Computed values

When negative charge carriers (e⁻) in AgCuAl₂Te₄ (I4̄2m) is calculated with HSE06+SOC, the Seebeck coefficient at 900 K (doping 1e+18 per cm³) is -537 μV/K, the Seebeck coefficient at 900 K (doping 1e+19 per cm³) is -345 μV/K and the Seebeck coefficient at 900 K (doping 1e+20 per cm³) is -182 μV/K.

When negative charge carriers (e⁻) in SrGa₂As₂ (P2/m) is calculated with r2SCAN+SOC (remark: The undoped crystal's own electrons and holes change the coefficient by 10 μV/K or more up to 10¹⁸ per cm³ at 900 K, and the second set's often at heavier doping and lower temperature too. Those values hang on the gap, and on giving electrons and holes the same relaxation time. r2SCAN usually makes a gap too narrow. HSE06 gives these bands a gap of 0.83 eV), the Seebeck coefficient at 900 K (doping 1e+18 per cm³) is -333 μV/K, the Seebeck coefficient at 900 K (doping 1e+19 per cm³) is -352 μV/K, the Seebeck coefficient at 900 K (doping 1e+20 per cm³) is -219 μV/K and the Seebeck coefficient at 900 K (doping 1e+21 per cm³) is -108 μV/K.

When electrons in PbTe2 (Pa-3) is calculated with r2SCAN+SOC (remark: The undoped crystal's own electrons and holes change the coefficient by 10 μV/K or more up to 10¹⁹ per cm³ at 300 K, up to 10²⁰ at 600 K and up to 10²¹ at 900 K, and the second set's often at heavier doping and lower temperature too. Those values, of which some even have their sign reversed, hang on the gap, and on giving electrons and holes the same relaxation time. r2SCAN can close a real gap. HSE06 gives these bands no gap), the Seebeck coefficient at 900 K (doping 1e+18 per cm³) is 54 μV/K, the Seebeck coefficient at 900 K (doping 1e+19 per cm³) is 43 μV/K, the Seebeck coefficient at 900 K (doping 1e+20 per cm³) is -66 μV/K and the Seebeck coefficient at 900 K (doping 1e+21 per cm³) is -135 μV/K.

When electrons in FeSe2 (Pa-3) is calculated with r2SCAN+SOC (remark: The undoped crystal's own electrons and holes change the coefficient by 10 μV/K or more up to 10¹⁹ per cm³ at 600 K and up to 10¹⁹ at 900 K, and the second set's often at heavier doping and lower temperature too. Those values hang on the gap, and on giving electrons and holes the same relaxation time. r2SCAN usually makes a gap too narrow. HSE06 gives these bands a gap of 1.55 eV), the Seebeck coefficient at 900 K (doping 1e+18 per cm³) is -203 μV/K, the Seebeck coefficient at 900 K (doping 1e+19 per cm³) is -198 μV/K and the Seebeck coefficient at 900 K (doping 1e+20 per cm³) is -135 μV/K.

We ran r2SCAN+SOC on free holes in BaHfF₆ (Cmme) and found that its Seebeck coefficient at 900 K (doping 1e+18 per cm³) is 858 μV/K, its Seebeck coefficient at 900 K (doping 1e+19 per cm³) is 659 μV/K, its Seebeck coefficient at 900 K (doping 1e+20 per cm³) is 461 μV/K and its Seebeck coefficient at 900 K (doping 1e+21 per cm³) is 266 μV/K.

We ran r2SCAN+SOC on negative charge carriers (e⁻) in Mg(NO₃)₂ (Pa3̄) (remark: The electrons are so heavy that they may hop rather than move in bands, which the calculation assumes) and found that its Seebeck coefficient at 900 K (doping 1e+18 per cm³) is -901 μV/K, its Seebeck coefficient at 900 K (doping 1e+19 per cm³) is -702 μV/K, its Seebeck coefficient at 900 K (doping 1e+20 per cm³) is -504 μV/K and its Seebeck coefficient at 900 K (doping 1e+21 per cm³) is -304 μV/K.

We ran r2SCAN+SOC on electrons in Li8TaNb7O24 (R3) and found that its Seebeck coefficient at 900 K (doping 1e+18 per cm³) is -841 μV/K, its Seebeck coefficient at 900 K (doping 1e+19 per cm³) is -643 μV/K, its Seebeck coefficient at 900 K (doping 1e+20 per cm³) is -444 μV/K and its Seebeck coefficient at 900 K (doping 1e+21 per cm³) is -246 μV/K.

We ran r2SCAN+SOC on negative charge carriers (e⁻) in ordered Cd₀.₁₂₅Zn₀.₈₇₅Se (F4̄3m) and found that its Seebeck coefficient at 900 K (doping 1e+18 per cm³) is -375 μV/K, its Seebeck coefficient at 900 K (doping 1e+19 per cm³) is -190 μV/K and its Seebeck coefficient at 900 K (doping 1e+20 per cm³) is -65 μV/K.

When free holes in Ca₂GaAlO₅ (Ima2) is calculated with HSE06+SOC, the Seebeck coefficient at 900 K (doping 1e+18 per cm³) is 689 μV/K, the Seebeck coefficient at 900 K (doping 1e+19 per cm³) is 491 μV/K, the Seebeck coefficient at 900 K (doping 1e+20 per cm³) is 293 μV/K and the Seebeck coefficient at 900 K (doping 1e+21 per cm³) is 110 μV/K.

We ran r2SCAN+SOC on holes in Sr2ScTaS6 (P21/c) (remark: The undoped crystal's own electrons and holes change the coefficient by 10 μV/K or more up to 10¹⁸ per cm³ at 900 K, and the second set's often at heavier doping and lower temperature too. Those values hang on the gap, and on giving electrons and holes the same relaxation time. r2SCAN usually makes a gap too narrow. HSE06 gives these bands a gap of 1.62 eV) and found that its Seebeck coefficient at 900 K (doping 1e+18 per cm³) is 606 μV/K, its Seebeck coefficient at 900 K (doping 1e+19 per cm³) is 501 μV/K, its Seebeck coefficient at 900 K (doping 1e+20 per cm³) is 311 μV/K and its Seebeck coefficient at 900 K (doping 1e+21 per cm³) is 156 μV/K.

We ran HSE06+SOC on free holes in SiP₂O₇ (P2₁/c) and found that its Seebeck coefficient at 900 K (doping 1e+18 per cm³) is 773 μV/K, its Seebeck coefficient at 900 K (doping 1e+19 per cm³) is 575 μV/K, its Seebeck coefficient at 900 K (doping 1e+20 per cm³) is 377 μV/K and its Seebeck coefficient at 900 K (doping 1e+21 per cm³) is 185 μV/K.

When negative charge carriers (e⁻) in Sr₂NCl (R3̄m) is calculated with HSE06+SOC, the Seebeck coefficient at 900 K (doping 1e+18 per cm³) is -675 μV/K, the Seebeck coefficient at 900 K (doping 1e+19 per cm³) is -477 μV/K, the Seebeck coefficient at 900 K (doping 1e+20 per cm³) is -283 μV/K and the Seebeck coefficient at 900 K (doping 1e+21 per cm³) is -115 μV/K.

We ran HSE06+SOC on electrons in Ba5SrTe6 (C2/m) and found that its Seebeck coefficient at 900 K (doping 1e+18 per cm³) is -624 μV/K, its Seebeck coefficient at 900 K (doping 1e+19 per cm³) is -426 μV/K, its Seebeck coefficient at 900 K (doping 1e+20 per cm³) is -233 μV/K and its Seebeck coefficient at 900 K (doping 1e+21 per cm³) is -79 μV/K.

We ran HSE06+SOC on free holes in InAl₂P₃ (Cc) and found that its Seebeck coefficient at 900 K (doping 1e+18 per cm³) is 719 μV/K, its Seebeck coefficient at 900 K (doping 1e+19 per cm³) is 520 μV/K, its Seebeck coefficient at 900 K (doping 1e+20 per cm³) is 325 μV/K and its Seebeck coefficient at 900 K (doping 1e+21 per cm³) is 142 μV/K.

We ran r2SCAN+SOC on electrons in KBiO2 (C2/c) and found that its Seebeck coefficient at 900 K (doping 1e+18 per cm³) is -595 μV/K, its Seebeck coefficient at 900 K (doping 1e+19 per cm³) is -397 μV/K, its Seebeck coefficient at 900 K (doping 1e+20 per cm³) is -207 μV/K and its Seebeck coefficient at 900 K (doping 1e+21 per cm³) is -69 μV/K.

When negative charge carriers (e⁻) in Li₂B₂Se₅ (C2/c) is calculated with HSE06+SOC, the Seebeck coefficient at 900 K (doping 1e+18 per cm³) is -621 μV/K, the Seebeck coefficient at 900 K (doping 1e+19 per cm³) is -424 μV/K, the Seebeck coefficient at 900 K (doping 1e+20 per cm³) is -232 μV/K and the Seebeck coefficient at 900 K (doping 1e+21 per cm³) is -74 μV/K.